Q: What does r2SCAN give for LaAuAl4Ge2 (space group R-3m)?
A: The conventional cell volume (hexagonal axes) is 499.7 Å³ and the number of formula units Z is 3.

Task: estimate the r2SCAN result for SrInSn4 (space group Immm).
Answer: unit-cell volume (12 atoms) 353.9 Å³ and volume per atom 29.49 Å³

Q: What does HSE06 give for Ta3Nb2W3 (space group Immm)?
A: The unit cell volume is 272.5 Å³ and the number of formula units Z is 2.

Q: What does r2SCAN+rVV10 give for TcSBr (space group I-4m2)?
A: The unit cell volume (Z = 8) is 493.4 Å³.

Q: What does r2SCAN give for K2NaAlF6 (space group Fm-3m)?
A: The unit cell volume (40 atoms) is 528.3 Å³ and the volume per atom is 13.21 Å³.

Q: What does r2SCAN give for Cr3FeAs4 (space group P2/m)?
A: The cell volume V (8 atoms) is 133.1 Å³.

Q: What does BEEF-vdW give for Ni3Au2Bi (space group P-6m2)?
A: The unit cell volume (Z = 1) is 107.0 Å³.

Task: estimate the r2SCAN+D3(BJ) result for Ga2B3N4As (space group Imm2).
Answer: unit-cell volume 205.3 Å³ and number of atoms in the cell 20

Task: estimate the r2SCAN result for Rb3IrH6 (space group Fm-3m).
Answer: cell volume V (40 atoms) 654.0 Å³ and volume per atom 16.35 Å³

Task: estimate the revPBE result for sulvanite Cu3NbSe4.
Answer: unit cell volume (8 atoms) 195.5 Å³

Q: What does rev-vdW-DF2 give for BiSb5Se9 (space group P31m)?
A: The unit-cell volume (15 atoms) is 422.5 Å³.

Task: estimate the r2SCAN+rVV10 result for TiSi3C4 (space group Pmm2).
Answer: conventional cell volume 87.82 Å³, number of atoms in the cell 8 and volume per atom 10.98 Å³

Q: What does PBE give for MgLuIn3Tl3 (space group P-4m2)?
A: The unit-cell volume (8 atoms) is 210.9 Å³.

Task: estimate the B3LYP result for spinel CoCr2O4 (space group Fd-3m).
Answer: cell volume V (56 atoms) 593.0 Å³

Task: estimate the HSE06 result for BaSrLi (space group I4mm).
Answer: unit cell volume (Z = 2) 295.2 Å³

Q: What does r2SCAN give for La2AuAl6Ge4 (space group R-3m)?
A: The cell volume V (hexagonal axes, 39 atoms) is 836.3 Å³ and the volume per atom is 21.44 Å³.

Task: estimate the PBEsol result for Pb2Zn4S5Se (space group R3m).
Answer: conventional cell volume (hexagonal axes) 857.4 Å³ and number of formula units Z 3

Task: estimate the r2SCAN result for NaNbSiO5 (space group Cc).
Answer: conventional cell volume 392.0 Å³ and number of formula units Z 4

Task: estimate the CHGNet 0.3.0 (machine-learned potential) result for Ho (space group P63/mmc).
Answer: volume of the conventional unit cell 61.98 Å³ and number of atoms in the cell 2

Q: What does SevenNet-0 (machine-learned potential) give for CrCoF6 (space group R-3)?
A: The unit cell volume (hexagonal axes, 24 atoms) is 327.0 Å³.

Task: estimate the r2SCAN+SOC result for NbZrN (space group P4/nmm).
Answer: volume of the conventional unit cell (Z = 2) 89.26 Å³ and volume per atom 14.88 Å³

Task: estimate the r2SCAN result for Fe3Co3Cu4 (space group P3m1).
Answer: cell volume (10 atoms) 114.0 Å³ and volume per atom 11.40 Å³

Task: estimate the r2SCANh result for Lu2MgHfO6 (space group P21/c).
Answer: unit cell volume 234.4 Å³ and number of formula units Z 2

Task: estimate the SCAN result for LiVOsGe (space group F-43m).
Answer: unit-cell volume (16 atoms) 204.7 Å³

Task: estimate the PBEsol result for HfTi2N3 (space group P-3m1).
Answer: cell volume 60.13 Å³ and number of atoms in the cell 6

Task: estimate the PBEsol result for Ta8In (space group I4/mmm).
Answer: unit-cell volume (Z = 2) 324.6 Å³ and volume per atom 18.03 Å³

Task: estimate the PBEsol result for zinc-blende CdO.
Answer: conventional cell volume (8 atoms) 128.6 Å³

Task: estimate the PBEsol result for SrAg2S2 (space group I4/mmm) (remark: doubtful: it relaxed to a cell whose proportions differ from the given one's by over 8%).
Answer: unit-cell volume 204.8 Å³ and number of formula units Z 2

Task: estimate the LDA result for L12 ZrAl3 (space group Pm-3m).
Answer: cell volume V (4 atoms) 66.15 Å³

Task: estimate the r2SCAN result for K4B9C14N5 (space group R3).
Answer: volume of the unit cell (hexagonal axes, Z = 3) 1263 Å³ and volume per atom 13.16 Å³

Task: estimate the r2SCAN result for Zr7NbN8 (space group Fm-3m).
Answer: unit cell volume (Z = 4) 760.3 Å³

Task: estimate the PET-MAD-S 1.6 (machine-learned potential) result for Li4Cd2CS2 (space group P4/mmm).
Answer: volume of the conventional unit cell 140.3 Å³ and number of atoms in the cell 9